intermetallic Ag9Ga2Sn (space group P4/mmm, #123)
functional: DFT (r2SCAN)
average imaginary part of the interband relative permittivity (800–2500 nm): 33